Formula, Space group, Case, Functional, Remark, Result
hexagonal PbAt2, #186, -, rVV10, without LO-TO splitting, highest phonon wavenumber at q = 0 (without LO–TO splitting) 106 1/cm
tetragonal ordered Cd0.5Hg0.5Se, #123, using the CdHgS2 cell parameters, DFT-r2SCAN, -, Debye temperature ΘD from the average sound velocity 239.0 K
Y4Au3Zn, Pmm2, -, DFT-r2SCAN, -, volume-normalised absorption cross-section of a small spherical particle in water over 400–700 nm 32 μm²/μm³; volume-normalised absorption cross-section of a small spherical particle in water over 700–1350 nm 5.2 μm²/μm³
amorphous Zr49Nb40Hf11 oxide, -, -, DFT-r2SCAN, a learned potential made the glass, εs 20.852